| Formula | Symmetry | Theory | Remark | Result |
|---|---|---|---|---|
| La3MnGaS7 | P6_3, no. 173 | DFT (r2SCAN) | not the ground state | total magnetic moment 5.00 μB per formula unit |
| MnVO3 | P-1, no. 2 | r2SCAN+U | - | total spin moment 0.00 μB/formula unit |
| CdAsP | I212121 | r2SCAN+rVV10 | - | net moment 0.00 μB/formula unit |
| rutile SnO2 | P42/mnm | r2SCANh | - | total spin moment 0.00 μB per formula unit |
| Be6SiO8 | P-42m | DFT (r2SCAN) | - | total magnetic moment 0.00 μB/formula unit |
| Ga3Al | Pmn21 | DFT (r2SCAN) | - | net moment 0.00 μB per formula unit |
| La2NiTiO6 | P21/c | optPBE-vdW | other calculations of this phase find no net moment | net moment 2.00 μB/formula unit |
| As2S | I2_12_12_1, no. 24 | DFT (r2SCAN) | - | net moment 0.00 μB/formula unit |
| Sr3Fe2O5 | Immm, no. 71 | optB86b-vdW | other calculations of this phase find no net moment | total magnetic moment 4.96 μB per formula unit |
| BaPt5Ge2 | Immm, no. 71 | DFT (r2SCAN) | - | net magnetic moment 0.00 μB/formula unit |
| MoPt4 | I4/m, no. 87 | DFT (r2SCAN) | - | total magnetic moment 0.00 μB per formula unit |
| KLaFe2Co2As4 | P-4m2, no. 115 | DFT (r2SCAN) | - | total magnetic moment 0.00 μB/formula unit |
| Bi3SbS6 | Pc | r2SCAN+rVV10 | - | magnetic moment per formula unit 0.00 μB |
| orthorhombic LaBO3 | - | r2SCAN+rVV10 | - | total magnetic moment per formula unit 0.00 μB |
| TiVIr2O8 | Immm, no. 71 | DFT (r2SCAN) | - | total spin moment 0.45 μB/formula unit |
| Ni5Cu | P-6m2, no. 187 | MS-PBEl | other calculations of this phase find no net moment | magnetic moment 3.60 μB/formula unit |
| Fe5Pd7 | P4/mmm, no. 123 | DFT-PBEsol | - | net magnetic moment per formula unit 17.26 μB |
| NbWS5 | P-1, no. 2 | r2SCAN+rVV10 | - | magnetic moment per formula unit 0.00 μB |
| K2Ag2ZrTe4 | C222, no. 21 | r2SCAN+rVV10 | - | total spin moment 0.00 μB/formula unit |
| Ca2LaInTe4 | I4/mmm, no. 139 | DFT (r2SCAN) | - | total magnetic moment 0.00 μB/formula unit |
| HfCoNiSi2 | I-4m2 | DFT (r2SCAN) | other calculations of this phase find no net moment | total spin moment 1.22 μB/formula unit |
| PbPtSnO6 | P4_2nm, no. 102 | r2SCAN+rVV10 | - | net magnetic moment 0.00 μB/formula unit |
| HfVS2Te2 | P-6m2, no. 187 | LDA (VWN) | another spin order may be lower | net magnetic moment per formula unit 0.73 μB |
| Chevrel-phase NaMo6Se8 | - | DFT (LDA) | - | net magnetic moment 0.00 μB/formula unit |